DFT-PBEsol predicts that Au3NbSe2Te2 [Cmm2] (remark: doubtful) has an ε(0) of 10.9.
r²SCAN with spin–orbit coupling gives hole-type charge carriers in rock-salt PrN [Fm-3m, no. 225] (remark: The undoped crystal's own electrons and holes change the coefficient by 10 μV/K or more up to 10¹⁹ per cm³ at 300 K, up to 10²⁰ at 600 K and up to 10²⁰ at 900 K, and the second set's often at heavier doping and lower temperature too. Those values, of which some even have their sign reversed, hang on the gap, and on giving electrons and holes the same relaxation time. r2SCAN usually makes a gap too narrow. In the DFT code and without spin-orbit coupling, HSE06 gives these bands a gap of 0.54 eV) a Seebeck coefficient at 300 K and a carrier concentration of 1e+18 cm⁻³ of -47 μV K⁻¹, a Seebeck coefficient at 300 K and a carrier concentration of 1e+19 cm⁻³ of 169 μV K⁻¹, a Seebeck coefficient at 300 K and a carrier concentration of 1e+20 cm⁻³ of 161 μV K⁻¹ and a Seebeck coefficient at 300 K and a carrier concentration of 1e+21 cm⁻³ of 70 μV K⁻¹.
DFT-r2SCAN gives CaMgIr2Ga2 [P-3m1] a bulk elastic modulus of 90 GPa.
DFT-r2SCAN predicts that orthorhombic LaRuGa [Pnma, no. 62] has a small-sphere absorption in water over the 400–700 nm range of 13 μm²/μm³ and a small-sphere absorption in water over the 700–1350 nm range of 4.9 μm²/μm³.
DFT-r2SCAN gives orthorhombic Ce4O4S3 [Pbam, no. 55] a L* (CIELAB colour) of 61, a redness (a*) of -1, a b* value of 1 and a chroma (C*_ab) of 1.
DFT-r2SCAN gives Sc8RhAg2 [C2/m] an EFG V_zz (Rh) of -8.06 ×10²¹ V/m², a rhodium electric field gradient (EFG) asymmetry parameter of 0.12, an EFG V_zz (Ag) of -8.36 ×10²¹ V/m² and a silver electric field gradient (EFG) asymmetry parameter of 0.38.
DFT-r2SCAN gives the (105) surface of SrNi2Ge2 [I4/mmm] (no spin) (remark: perhaps lowered by a distortion) an E_surf of 1.01 J/m^2.
r²SCAN+rVV10 gives cubic K6CaCl8 [Fm-3m, no. 225] a heat of formation of -2.39 eV atom⁻¹.